Simulation summary

orthorhombic ordered Cs0.2Na0.8Cl (No. 71) was studied in r2SCAN+rVV10 (remark: doubtful), where its hole mass (harmonic mean over directions) equals 1.111 m_e.
Within SCAN, tetragonal Li5PSe (No. 123) (remark: doubtful) is found to have a hole mass (harmonic mean over directions) of 0.480 m_e.